Simulation summary

Calculations on Sc3AuC in Pm-3m with DFT-r2SCAN yield a formation energy relative to the convex hull of 39 meV per atom, a cohesive energy Ec of 5.35 eV atom⁻¹, a total DOS at the Fermi energy of 0.55 per eV per atom, an unrenormalized Sommerfeld coefficient γ0 of 6.50 mJ/(mol K²), a volumetric mass density of 6.39 g/cm³ and a formation energy per atom including spin-orbit coupling of -0.743 eV atom⁻¹.
Calculations on Sr6In2P in P21/c with DFT-r2SCAN yield a formation energy relative to the convex hull of 67 meV per atom, a cohesive energy Ec of 2.69 eV atom⁻¹, a total DOS at the Fermi energy of 0.30 per eV per atom, an unrenormalized Sommerfeld coefficient γ0 of 6.39 mJ/(mol K²) and a volumetric mass density of 3.59 g/cm³.
With r2SCAN+U, we obtain for ScCrO4 in Fddd a formation energy relative to the convex hull of 60 meV per atom, a total DOS at the Fermi energy of 0.08 per eV per atom, an unrenormalized Sommerfeld coefficient γ0 of 1.14 mJ/(mol K²) and a volumetric mass density of 3.85 g/cm³.
With DFT-r2SCAN, we obtain for Ti2PdIn in P4/mmm a formation energy relative to the convex hull of 11 meV per atom, a cohesive energy Ec of 4.38 eV atom⁻¹, a total DOS at the Fermi energy of 0.66 per eV per atom, an unrenormalized Sommerfeld coefficient γ0 of 6.20 mJ/(mol K²) and a volumetric mass density of 7.63 g/cm³.
With r2SCAN+rVV10, we obtain for PtCrTe4 in P2/m a formation energy relative to the convex hull of 10 meV per atom, a cohesive energy Ec of 3.71 eV atom⁻¹, a total DOS at the Fermi energy of 0.32 per eV per atom, an unrenormalized Sommerfeld coefficient γ0 of 4.50 mJ/(mol K²), a volumetric mass density of 8.17 g/cm³ and a formation energy per atom including spin-orbit coupling of -0.386 eV atom⁻¹.
Calculations on VCoNiGa in I-4m2 with DFT-r2SCAN yield a formation energy relative to the convex hull of 31 meV per atom, a cohesive energy Ec of 4.51 eV atom⁻¹, a total DOS at the Fermi energy of 0.76 per eV per atom, an unrenormalized Sommerfeld coefficient γ0 of 7.20 mJ/(mol K²) and a volumetric mass density of 8.26 g/cm³.
With DFT-r2SCAN, we obtain for ScCuSi in P63/mmc a formation energy relative to the convex hull of 40 meV per atom, a cohesive energy Ec of 4.85 eV atom⁻¹, a total DOS at the Fermi energy of 0.39 per eV per atom, an unrenormalized Sommerfeld coefficient γ0 of 2.79 mJ/(mol K²) and a volumetric mass density of 4.76 g/cm³. In the lab, ScCuSi (TiNiSi type, Pnma) shows a density of 4.81 g/cm³ (X-ray density, X-ray diffraction).
Calculations on Ca5Pd4Zn in P4/mmm with DFT-r2SCAN yield a formation energy relative to the convex hull of 80 meV per atom, a cohesive energy Ec of 3.41 eV atom⁻¹, a total DOS at the Fermi energy of 0.26 per eV per atom, an unrenormalized Sommerfeld coefficient γ0 of 6.2 mJ/(mol K²) and a volumetric mass density of 5.21 g/cm³.
Calculations on Ca5Pd2Pt in I4/mcm with DFT-r2SCAN yield a formation energy relative to the convex hull of 21 meV per atom, a cohesive energy Ec of 3.71 eV atom⁻¹, a total DOS at the Fermi energy of 0.54 per eV per atom, an unrenormalized Sommerfeld coefficient γ0 of 10.16 mJ/(mol K²), a volumetric mass density of 4.95 g/cm³ and a formation energy per atom including spin-orbit coupling of -0.658 eV atom⁻¹.
With DFT-r2SCAN, we obtain for Ba3RhPt6B2 in R-3m a formation energy relative to the convex hull of 76 meV per atom, a cohesive energy Ec of 5.51 eV atom⁻¹, a total DOS at the Fermi energy of 0.39 per eV per atom, an unrenormalized Sommerfeld coefficient γ0 of 11.0 mJ/(mol K²), a volumetric mass density of 12.83 g/cm³ and a formation energy per atom including spin-orbit coupling of -0.646 eV atom⁻¹.
With DFT-r2SCAN, we obtain for V12CrAl3 in Pmmm a formation energy relative to the convex hull of 78 meV per atom, a cohesive energy Ec of 4.53 eV atom⁻¹, a total DOS at the Fermi energy of 0.79 per eV per atom, an unrenormalized Sommerfeld coefficient γ0 of 29.6 mJ/(mol K²) and a volumetric mass density of 5.70 g/cm³.
Calculations on FeNi15Al4 in P4/mmm with DFT-r2SCAN yield a formation energy relative to the convex hull of 0.0 meV per atom, a cohesive energy Ec of 4.81 eV atom⁻¹, a total DOS at the Fermi energy of 0.49 per eV per atom, an unrenormalized Sommerfeld coefficient γ0 of 23.0 mJ/(mol K²) and a volumetric mass density of 7.92 g/cm³.
With DFT-r2SCAN, we obtain for MgIr4 in I4/m a formation energy relative to the convex hull of 76 meV per atom, a cohesive energy Ec of 6.20 eV atom⁻¹, a total DOS at the Fermi energy of 0.56 per eV per atom, an unrenormalized Sommerfeld coefficient γ0 of 6.65 mJ/(mol K²), a volumetric mass density of 18.28 g/cm³ and a formation energy per atom including spin-orbit coupling of -0.152 eV atom⁻¹.
With DFT-r2SCAN, we obtain for TiFeCo4 in F-43m a formation energy relative to the convex hull of 75 meV per atom, a cohesive energy Ec of 4.84 eV atom⁻¹, a total DOS at the Fermi energy of 0.72 per eV per atom, an unrenormalized Sommerfeld coefficient γ0 of 10.14 mJ/(mol K²) and a volumetric mass density of 7.84 g/cm³.
Calculations on MgZr3Pd4 in I4/mmm with DFT-r2SCAN yield a formation energy relative to the convex hull of 65 meV per atom, a cohesive energy Ec of 5.02 eV atom⁻¹, a total DOS at the Fermi energy of 0.76 per eV per atom, an unrenormalized Sommerfeld coefficient γ0 of 14.32 mJ/(mol K²) and a volumetric mass density of 8.38 g/cm³.
Calculations on Zr3Pt3ZnIn2 in Amm2 with DFT-r2SCAN yield a formation energy relative to the convex hull of 4 meV per atom, a cohesive energy Ec of 5.41 eV atom⁻¹, a total DOS at the Fermi energy of 0.32 per eV per atom, an unrenormalized Sommerfeld coefficient γ0 of 6.75 mJ/(mol K²), a volumetric mass density of 11.3 g/cm³ and a formation energy per atom including spin-orbit coupling of -0.919 eV atom⁻¹.